DFT results

HfZrO4 (space group #7), complex of gallium substituting for hafnium and magnesium substituting for hafnium, ordered alloy / DFT-HSE06 (remark: some electrons of Ga_Hf–Mg_Hf(-5) may be the host's own; Ga_Hf–Mg_Hf(-5) may not be converged; the host may rearrange around Ga_Hf–Mg_Hf(-5); some electrons of Ga_Hf(-3) may be the host's own; the host may rearrange around Ga_Hf(-3)) / pairing energy (> 0 is attractive) for (Ga_Hf-Mg_Hf)^5- formed from Ga_Hf^3- + Mg_Hf^2-: -0.62 eV
diamond cubic Si (space group Fd-3m), Al on Si's site next to Te on Si's site / DFT-HSE06 / pairing energy (> 0 is attractive) for (Al_Si-Te_Si)^+ formed from Al_Si^- + Te_Si^2+: 1.32 eV / pairing energy (> 0 is attractive) for (Al_Si-Te_Si)^0 formed from Al_Si^- + Te_Si^+: 1.00 eV
sapphire (Al2O3), complex of nitrogen substituting for oxygen and silicon substituting for aluminum / DFT-HSE06 (remark: N_O–Si_Al(+4) may not be converged) / pairing energy (> 0 is attractive) for (N_O-Si_Al)^4+ formed from N_O^3+ + Si_Al^+: -1.03 eV
monoclinic ZrO2, complex of lanthanum substituting for zirconium and magnesium substituting for zirconium / DFT-HSE06 / pairing energy (> 0 is attractive) for (La_Zr-Mg_Zr)^3- formed from La_Zr^- + Mg_Zr^2-: -0.12 eV
GaP, complex of cadmium substituting for gallium and magnesium substituting for gallium / DFT-HSE06 / pairing energy (> 0 is attractive) for (Cd_Ga-Mg_Ga)^0 formed from Cd_Ga^- + Mg_Ga^- + 2 h⁺: 0.20 eV / pairing energy (> 0 is attractive) for (Cd_Ga-Mg_Ga)^- formed from Cd_Ga^- + Mg_Ga^- + h⁺: 0.13 eV / pairing energy (> 0 is attractive) for (Cd_Ga-Mg_Ga)^2- formed from Cd_Ga^- + Mg_Ga^-: -0.35 eV
diamond (C), complex of a substitutional germanium atom and a carbon self-interstitial / DFT-HSE06 (remark: Ge_C–C_i(-2) may not be converged) / pairing energy (> 0 is attractive) for n-type limit, E_F = E_c: 2.63 eV
rutile GeO2 (space group P42/mnm), Sb on Ge's site next to a vacancy of Ge / DFT-r2SCAN (remark: the host may rearrange around Sb_Ge–v_Ge(0); the host may rearrange around v_Ge(-1); v_Ge can rearrange into a lower defect) / pairing energy (> 0 is attractive) for (Sb_Ge-V_Ge)^0 formed from Sb_Ge^+ + V_Ge^-: 1.05 eV